Computed values

r2SCAN+U gives manganese chromate (P21/c) a calculated E_g (direct) of 0.24 eV. r2SCAN gives Ba2ZrSnO6 (P4/mmm) a formation energy from the elements of -3.05 eV/atom. r2SCAN predicts that AsCoTe (P21/c) has a formation energy from the elements of -0.22 eV/atom. r2SCAN gives Au2CsSb2Sr (P-3m1) a minimum over directions of the r2SCAN phonon-limited resistivity ρ at 300 K of 15.61 μΩ cm, a r2SCAN electrical resistivity anisotropy ratio (max/min) of 763.87, a phonon-limited resistivity at 77 K from the Ziman formula (r2SCAN) of 4.83 μΩ cm, a temperature coefficient of the phonon-limited resistivity at 300 K in r2SCAN of 0.35 % per K, a Drude mean free time of electrons at 300 K from the r2SCAN functional of 17.9 fs and a r2SCAN plasma frequency of 3.42 eV. r2SCAN+U predicts that CoFe3Li2O6 (C2) has a maximum local magnetic moment of 3.96 μB, a saturation magnetization of 0.00 T and a lowest energy among non-FM spin configurations, referenced to FM of -35 meV per magnetic atom. r2SCAN predicts that BaH3Pd (Pm-3m) has a density of 6.54 g/cm3, an atomization energy per atom of 3.17 eV/atom and a total DOS at the Fermi energy of 0.15 per eV per atom. r2SCAN+rVV10 with independent particles and HSE06's gap, at long wavelengths gives LiSrP (P4/nmm) an IPA birefringence Δn(0) in the static limit of 0.044 and a static refractive index in the independent-particle approximation of 2.68. vdW-DF2 predicts that GaNbRhRu (P4mm) (remark: doubtful: it includes the strain energy of another functional's geometry) has a formation energy from the elements of -0.23 eV/atom.